Computed values

When the point defect Vac_Ga in cubic ordered Ga₀.₂₅Al₀.₇₅Sb in No. 215 is calculated with r2SCAN+rVV10 with HSE06 band edges (remark: further charges may be stable), the zero phonon line (hole capture at charge -2) is 0.57 eV, the relaxation energy (hole capture at charge -2) is 0.09 eV, the mean phonon energy (hole capture at charge -2) is 21 meV, the lower bound on the Huang Rhys factor (hole capture at charge -2) is 4.3, the classical barrier to nonradiative capture (hole capture at charge -2) is 0.61 eV and the emission peak if radiative (hole capture at charge -2) is 0.47 eV. We ran r2SCAN on the (101) face of tetragonal strontium iron rhodium oxide (Sr₃FeRhO₇) in No. 107 (outermost layer O, subsurface RhO, O and Sr) and found that its work function is 4.82 eV. When monoclinic C₇H₁₂O₂ in No. 4 is calculated with r2SCAN+rVV10, the mean electron effective mass is 9.00 m_e. When monoclinic lanthanum zinc carbide (LaZnC) in No. 12 is calculated with r2SCAN, the states at the Fermi level is 0.76 per eV per atom. We ran r2SCAN+U on triclinic barium tin vanadium fluoride (BaSnVF₆) in No. 1 and found that its site moments (V) is 2.21 μB. We ran r2SCAN on Rh6Zn5Ge in Cmmm and found that its states at the Fermi level is 0.33 per eV per atom. When trigonal calcium cadmium tin fluoride (CaCdSnF₆) in No. 149 is calculated with r2SCAN, the volume is 16.3 Å³/atom. We ran r2SCAN+rVV10 on triclinic C₇H₁₆AgB₁₁N₄ in No. 2 and found that its hole mass (at 17° from a) is 14 m_e and its hole mass (at 9° from c) is 48 m_e. We ran r2SCAN+SOC on n-type conduction in tetragonal BaAg₂SiSe₄ in No. 121 (remark: The undoped crystal's own electrons and holes change the coefficient by 10 μV/K or more up to 10¹⁸ per cm³ at 900 K, and the second set's often at heavier doping and lower temperature too. Those values hang on the gap, and on giving electrons and holes the same relaxation time. r2SCAN usually makes a gap too narrow. HSE06 gives these bands a gap of 1.21 eV) and found that its highest power factor over relaxation time (300 K) is 1.8 ×10¹⁰ W/(m K² s), its highest power factor over relaxation time (600 K) is 5.0 ×10¹⁰ W/(m K² s) and its highest power factor over relaxation time (900 K) is 9.2 ×10¹⁰ W/(m K² s). When monoclinic lithium lead neptunium sulfide (Li₂PbNpS₄) in No. 10 is calculated with r2SCAN, the hole mass (at 8° from the normal to the ab plane) is 0.41 m_e, the hole mass (along b) is 1.8 m_e and the hole mass (at 8° from a) is 2.9 m_e. We ran PBEsol on Hg5S2Se3 in R3m and found that its lowest optical phonon at the zone centre (negative if imaginary) is 17.36 cm⁻¹. When triclinic NaNiHP₂O₇ in No. 2 is calculated with r2SCAN+U shifted to the HSE06 gap, the refractive index at 589 nm (at 43° from b) is 1.62, the refractive index at 589 nm (at 22° from c) is 1.64 and the refractive index at 589 nm (at 49° from b) is 1.67. We ran HSE06 on cubic rubidium lithium scandium bromide (Rb₂LiScBr₆) in No. 225 and found that its theoretical band gap is 4.34 eV. When LaRuIn in C2/m is calculated with r2SCAN, the plasma frequency is 2.88 eV, the rms Fermi velocity is 3.79 ×10⁵ m/s, the resistivity times mean free path is 23.7 ×10⁻¹⁶ Ω m², the lowest plasma frequency is 2.63 eV, the highest plasma frequency is 3.16 eV and the resistivity times mean free path along best axis is 19.5 ×10⁻¹⁶ Ω m². When cubic intermetallic Pt₂AgSn in No. 225 is calculated with r2SCAN, the interband ε2 (0.5 eV) is 13, the interband ε2 (0.75 eV) is 4.7, the interband ε2 (1 eV) is 2.5, the interband ε2 (1.25 eV) is 2.3, the interband ε2 (1.5 eV) is 3.8 and the interband ε2 (2 eV) is 7.3. We ran MS-B86bl on V3Cr in P4/mmm and found that its density of states within about 0.4 eV of the Fermi level is 1.382 states/eV per atom. We ran PBEsol+DMFT on VSnS3Se in Ima2 and found that its largest lasting moment of a d shell in the paramagnet is 0.977 μB, its largest instantaneous moment of a d shell is 1.946 μB and its mass enhancement of the quasiparticles is 1.934. When rhombohedral ytterbium magnesium iridium oxide (Yb₂MgIrO₆) in No. 148 is calculated with r2SCAN, the nearest neighbours (Ir–O) is 1.98 Å, the nearest neighbours (Mg–O) is 2.06 Å and the nearest neighbours (Yb–O) is 2.21 Å. When Na2AlGaS4 in I-42m is calculated with HSE06, the theoretical band gap is 4.04 eV. When tetragonal NaGaO₂ (sodium metagallate) in No. 122 is calculated with PBEsol, the lowest optical phonon at the zone centre (negative if imaginary) is 142.2 cm⁻¹, the mean electronic relative permittivity is 3.197, the long-wavelength refractive index (mean over directions) is 1.788 and the birefringence (extraordinary less ordinary index) is 0.028. When V4CrIr5 in P4/mmm is calculated with PET-OMat-S (machine-learned potential), the elastic constant C44 is 156.6 GPa, the Poisson's ratio (Hill average) is 0.286, the longitudinal speed of sound in a polycrystal is 5.303 km/s, the transverse speed of sound in a polycrystal is 2.902 km/s and the elastic Debye temperature is 402.0 K. We ran r2SCAN on tetragonal intermetallic LaSc₂Zn₃ in No. 123 and found that its net magnetic moment is 0.08 μB/atom. We ran r2SCAN on Ca2Ta2O7 in Cmc21 (remark: signs depend on the cell's orientation) and found that its second-harmonic coefficient (d33) is 1.56 pm/V, its second-harmonic coefficient (d32) is 1.08 pm/V and its second-harmonic coefficient (d31) is 0.34 pm/V. When the (101̄0) face of hexagonal strontium tantalum oxide (Sr₄Ta₂O₉) in No. 176 (outermost layer 2 Sr (out of Sr₂Ta₂), subsurface 2 O, O, O, 2 Ta (out of Sr₂Ta₂) and 2 O, from the bulk band edges) is calculated with r2SCAN, the surface ionization energy is 4.29 eV.